DFT results

CSc2 (Pnnm) by MS-B86bl → unit-cell volume (6 atoms) 104.1 Å³, volume per atom 17.36 Å³
GaB2As3 (P3m1) by DFT-LDA → unit cell volume 96.55 Å³, number of formula units Z 1
ScSeCl7 (P1) by rev-vdW-DF2 → cell volume V (Z = 2) 501.2 Å³, volume per atom 27.84 Å³
Cd3Be2S4Te (R3m) by PET-OMat-S+D3(BJ) (machine-learned potential) → unit cell volume (hexagonal axes, 30 atoms) 662.9 Å³
Co3CuTa2 (R-3m) by mBEEF → volume of the conventional unit cell (hexagonal axes, Z = 3) 221.4 Å³
FeO7S (P-1) by r2SCAN+rVV10 → unit cell volume (18 atoms) 235.1 Å³
ScSe4Te (C2/m) by r2SCAN+D3(BJ) → cell volume V 308.8 Å³, number of atoms in the cell 12, volume per atom 25.74 Å³
CoPt2W (Cmmm) by HISS → unit cell volume 116.8 Å³, number of formula units Z 2
N4Sc3Ta (P6_3/mmc) by r²SCAN → unit-cell volume 175.8 Å³, number of formula units Z 2, volume per atom 10.99 Å³
SnGeC (F222) by DFT-LDA → unit-cell volume 441.7 Å³, number of atoms in the cell 24, volume per atom 18.40 Å³
Ca3N2 (C2/m) by r2SCAN+rVV10 → volume of the unit cell 508.5 Å³, number of formula units Z 6
MgO4Sn3 (P4mm) by r2SCAN+rVV10 → cell volume 139.0 Å³, number of formula units Z 1
Co5Ni (P-3m1) by r²SCAN → conventional cell volume (6 atoms) 65.40 Å³
Al3Ge2NiY3 (P-62m) by r2SCAN+rVV10 → volume of the unit cell 172.0 Å³, number of atoms in the cell 9
HfIn2Li2Zn (I4mm) by r²SCAN → unit cell volume (Z = 4) 431.5 Å³, volume per atom 17.98 Å³
Hf7O32VZn16 (C2/m) by r2SCANh → volume of the unit cell 1396 Å³, number of atoms in the cell 112